Calculated properties

DFT (r2SCAN) gives Ge13PPtSi17 (P1, #1) a calculated electronic band gap of 0.00 eV.
hybrid DFT (HSE06) gives C10MgSi10 (P3m1, #156) a calculated electronic band gap of 1.91 eV.
SCAN0 gives AgBaScSe3 (P21/m, #11) (+0.8% biaxial strain in the (001) plane) a calculated electronic band gap of 2.44 eV.
PBE0 gives Al2Ga2P3Sb (P3m1, #156) a calculated electronic band gap of 1.14 eV.
hybrid DFT (HSE06) gives BiSe3Te (P21/m, #11) (at 2 GPa) a calculated electronic band gap of 0.00 eV.
r2SCAN+rVV10 gives BiInS2 (P21/c) (no spin) a calculated electronic band gap of 0.86 eV.
hybrid DFT (HSE06) gives Co3O12Rh4 (Im-3, #204) a calculated electronic band gap of 0.00 eV.
hybrid DFT (HSE06) gives Tl2CoCr2Se6 (C2/m) a calculated electronic band gap of 0.00 eV.
MS0 predicts that Al3As3In2Sb2 (Imm2, #44) (+0.5% biaxial strain in the (001) plane) has a calculated electronic band gap of 0.75 eV.
DFT (r2SCAN) predicts that AgInY2 (Fm-3m, #225) has a calculated electronic band gap of 0.00 eV.
hybrid DFT (HSE06) gives Ge9Si (I-4) a calculated electronic band gap of 0.89 eV.
HSE12 gives TiAsH (F-43m) (remark: doubtful) a calculated electronic band gap of 0.23 eV.
hybrid DFT (HSE06) predicts that Br6Rb2W (C2/m, #12) has a calculated electronic band gap of 1.18 eV.
r2SCAN-L predicts that ordered Mg0.5Cd0.5B2 (Fmmm, #69) has a calculated electronic band gap of 0.00 eV.
DFT (r2SCAN) predicts that LaFePdSb2 (P21/m) has a calculated electronic band gap of 0.00 eV.
r2SCAN0 predicts that chalcopyrite As2GeZn (on the r2SCAN structure) has a calculated electronic band gap of 1.84 eV. Experiment gives it a band gap of 1.15 eV.